Computed values

DyMg [Pm-3m]; r²SCAN; cell volume V 54.42 Å³; number of atoms in the cell 2
GeSi7C8 [P3m1]; GFN1-xTB (tight binding); cell volume V (16 atoms) 182.6 Å³
GaN2Sc [P-4m2]; PBEsol; cell volume V 51.14 Å³; number of atoms in the cell 4; volume per atom 12.79 Å³
rhombohedral Bi [R-3m]; SCAN; cell volume V (hexagonal axes, 6 atoms) 211.4 Å³
half-Heusler GeIrTa; PBEsol; cell volume V (Z = 4) 211.9 Å³
ZnPd5As [P4/mmm]; HSE06; cell volume V (7 atoms) 107.5 Å³
Ta3MoAs4 [C2]; r²SCAN; cell volume V 272.8 Å³; number of atoms in the cell 16
Ca4Mn3Zn [Pmm2]; PBEsol; cell volume V (8 atoms) 200.2 Å³; volume per atom 25.03 Å³
MnP-type PtSi; r²SCAN; cell volume V 120.8 Å³; number of formula units Z 4
AgClINa [P4/mmm]; PET-MAD-S 1.6 (machine-learned potential); cell volume V (Z = 1) 106.4 Å³; volume per atom 26.61 Å³
GdSb2Th [R-3m]; r²SCAN+rVV10; cell volume V (hexagonal axes) 373.3 Å³; number of atoms in the cell 12
GeTa3 [P42/n]; r²SCAN+rVV10; cell volume V (Z = 8) 547.5 Å³
PtTiSF6 [C2221]; r²SCAN+U+rVV10; cell volume V 1464 Å³; number of formula units Z 12; volume per atom 13.56 Å³
CuMgPtZr [F-43m]; r²SCAN; cell volume V (16 atoms) 267.4 Å³
CINS [P21]; r²SCAN+D4; cell volume V (Z = 2) 208.2 Å³
C6H6N4O4 [P-1]; r²SCAN+rVV10; cell volume V (Z = 2) 350.8 Å³
A15 Mo3Pt [Pm-3n]; LAK; cell volume V 128.6 Å³; number of formula units Z 2
K3PbPu3S8 [R-3m]; r²SCAN+rVV10; cell volume V (hexagonal axes) 1254 Å³; number of atoms in the cell 45
AgCuPS4 [I-4]; LDA; cell volume V (Z = 2) 281.9 Å³; volume per atom 20.13 Å³
Ga4HfMn2 [Immm]; PBEsol; cell volume V 209.9 Å³; number of atoms in the cell 14
HfMo2O8 [P-31c]; r²SCAN+U; cell volume V 1066 Å³; number of atoms in the cell 66
Al4InSb5 [I-4]; r²SCAN; cell volume V 609.6 Å³; number of formula units Z 2; volume per atom 30.48 Å³
HgZn4Te5 [I-4m2]; PET-MAD-S 1.6+D3(BJ) (machine-learned potential); cell volume V 585.0 Å³; number of formula units Z 2; volume per atom 29.25 Å³
HgInNaSr [P4/nmm]; rev-vdW-DF2; cell volume V (8 atoms) 235.0 Å³
Ga6O14Sr4 [R3]; HSE06; cell volume V (hexagonal axes, Z = 3) 1216 Å³
Zn6S5Se [R3m]; PBEsol; cell volume V (hexagonal axes) 709.8 Å³; number of formula units Z 3
AgCu3O4 [Pmmm]; OFR2; cell volume V (8 atoms) 92.37 Å³
Mg4HfN4 [Pnnm]; r²SCAN; cell volume V (18 atoms) 221.4 Å³; volume per atom 12.30 Å³
Al2Se5 [C2/m]; rVV10; cell volume V 359.7 Å³; number of formula units Z 2
BiN2Th2 [I4/mmm]; r²SCAN; cell volume V (Z = 2) 234.3 Å³
AsGa2In2P3 [Fmm2]; HISS; cell volume V 739.5 Å³; number of formula units Z 4
As3In5P2 [R3m]; PBE; cell volume V (hexagonal axes) 849.9 Å³; number of formula units Z 3